[r²SCAN] CsCl-type RuV, at 300 K: cubic force at classical thermal amplitudes (% of harmonic) = 14, 100 × τ_4ph⁻¹/τ_total⁻¹ for heat-carrying modes = 11, wave-like tunneling share of κ_L in percent = 1
[r²SCAN] BaTa2O6 (barium metatantalate) in C2/m, at 300 K: cubic force at classical thermal amplitudes (% of harmonic) = 15, 100 × τ_4ph⁻¹/τ_total⁻¹ for heat-carrying modes = 9, wave-like tunneling share of κ_L in percent = 4
[r²SCAN] La2MgS5Zn in Cmc21, at 600 K: cubic force at classical thermal amplitudes (% of harmonic) = 26, 100 × τ_4ph⁻¹/τ_total⁻¹ for heat-carrying modes = 10, wave-like tunneling share of κ_L in percent = 24
[r2SCAN+U] Ba2CaCr2O6 in I4/mmm, at 600 K: cubic force at classical thermal amplitudes (% of harmonic) = 23, 100 × τ_4ph⁻¹/τ_total⁻¹ for heat-carrying modes = 9, wave-like tunneling share of κ_L in percent = 14
[r2SCAN+rVV10] Al2Ba3P4 in C2/c, at 600 K: cubic force at classical thermal amplitudes (% of harmonic) = 28, 100 × τ_4ph⁻¹/τ_total⁻¹ for heat-carrying modes = 15, wave-like tunneling share of κ_L in percent = 18
[r²SCAN] Ba3Cu2F2O4 in I4/mmm, at 300 K: cubic force at classical thermal amplitudes (% of harmonic) = 19, 100 × τ_4ph⁻¹/τ_total⁻¹ for heat-carrying modes = 10, wave-like tunneling share of κ_L in percent = 7
[r2SCAN+rVV10] ClErS in Pmmn, at 300 K: cubic force at classical thermal amplitudes (% of harmonic) = 19, 100 × τ_4ph⁻¹/τ_total⁻¹ for heat-carrying modes = 17, wave-like tunneling share of κ_L in percent = 2
[r2SCAN+rVV10] CaMg5Sb4 in P-3m1, at 300 K: cubic force at classical thermal amplitudes (% of harmonic) = 22, 100 × τ_4ph⁻¹/τ_total⁻¹ for heat-carrying modes = 14, wave-like tunneling share of κ_L in percent = 9
[r²SCAN] CuWO3F2 in P21/m, at 300 K: cubic force at classical thermal amplitudes (% of harmonic) = 14, 100 × τ_4ph⁻¹/τ_total⁻¹ for heat-carrying modes = 15, wave-like tunneling share of κ_L in percent = 12
[r²SCAN] MnNdOSb in P4/nmm, at 600 K: cubic force at classical thermal amplitudes (% of harmonic) = 26, 100 × τ_4ph⁻¹/τ_total⁻¹ for heat-carrying modes = 14, wave-like tunneling share of κ_L in percent = 4
[r²SCAN] BaGe4O9 in P321, at 600 K: cubic force at classical thermal amplitudes (% of harmonic) = 19, 100 × τ_4ph⁻¹/τ_total⁻¹ for heat-carrying modes = 14, wave-like tunneling share of κ_L in percent = 35
[r2SCAN+rVV10] Ni3P2Se8 in P-3m1, at 300 K: cubic force at classical thermal amplitudes (% of harmonic) = 20, 100 × τ_4ph⁻¹/τ_total⁻¹ for heat-carrying modes = 6, wave-like tunneling share of κ_L in percent = 5
[r2SCAN+rVV10] ORb6Te2 in P-3m1, at 300 K: cubic force at classical thermal amplitudes (% of harmonic) = 25, 100 × τ_4ph⁻¹/τ_total⁻¹ for heat-carrying modes = 19, wave-like tunneling share of κ_L in percent = 17
[r²SCAN] Li7VN4 (lithium nitridovanadate) in P42/nmc, at 300 K: cubic force at classical thermal amplitudes (% of harmonic) = 16, 100 × τ_4ph⁻¹/τ_total⁻¹ for heat-carrying modes = 13, wave-like tunneling share of κ_L in percent = 17
[r²SCAN] AlTaO4 (aluminium tantalate) in I41md, at 600 K: cubic force at classical thermal amplitudes (% of harmonic) = 17, 100 × τ_4ph⁻¹/τ_total⁻¹ for heat-carrying modes = 11, wave-like tunneling share of κ_L in percent = 15
[r²SCAN] BaBe2Si2O7 in Pnma, at 600 K: cubic force at classical thermal amplitudes (% of harmonic) = 19, 100 × τ_4ph⁻¹/τ_total⁻¹ for heat-carrying modes = 12, wave-like tunneling share of κ_L in percent = 33
[r2SCAN+rVV10] Ge2S3Sb in P21/m, at 600 K: cubic force at classical thermal amplitudes (% of harmonic) = 28, 100 × τ_4ph⁻¹/τ_total⁻¹ for heat-carrying modes = 21, wave-like tunneling share of κ_L in percent = 15
[r²SCAN] LaLiO2 in P21/c, at 300 K: cubic force at classical thermal amplitudes (% of harmonic) = 15, 100 × τ_4ph⁻¹/τ_total⁻¹ for heat-carrying modes = 10, wave-like tunneling share of κ_L in percent = 21
[r²SCAN] Li2CaHfF8 in I-4, at 300 K: cubic force at classical thermal amplitudes (% of harmonic) = 18, 100 × τ_4ph⁻¹/τ_total⁻¹ for heat-carrying modes = 7, wave-like tunneling share of κ_L in percent = 12
[r2SCAN+U] B2MnO6Sn in R-3, at 300 K: cubic force at classical thermal amplitudes (% of harmonic) = 13, 100 × τ_4ph⁻¹/τ_total⁻¹ for heat-carrying modes = 4, wave-like tunneling share of κ_L in percent = 2
[r²SCAN] Cu6GeMoS8 in P63mc, at 600 K: cubic force at classical thermal amplitudes (% of harmonic) = 28, 100 × τ_4ph⁻¹/τ_total⁻¹ for heat-carrying modes = 19, wave-like tunneling share of κ_L in percent = 7
[r2SCAN+U] MnO6TeTi in P-31c, at 300 K: cubic force at classical thermal amplitudes (% of harmonic) = 13, 100 × τ_4ph⁻¹/τ_total⁻¹ for heat-carrying modes = 7, wave-like tunneling share of κ_L in percent = 7
[r²SCAN] CaZrO3 (calcium zirconium oxide) in Cmcm, at 300 K: cubic force at classical thermal amplitudes (% of harmonic) = 14, 100 × τ_4ph⁻¹/τ_total⁻¹ for heat-carrying modes = 12, wave-like tunneling share of κ_L in percent = 6
[r2SCAN+U] Ba4Mn3NdO12 in R-3m, at 300 K: cubic force at classical thermal amplitudes (% of harmonic) = 16, 100 × τ_4ph⁻¹/τ_total⁻¹ for heat-carrying modes = 21, wave-like tunneling share of κ_L in percent = 32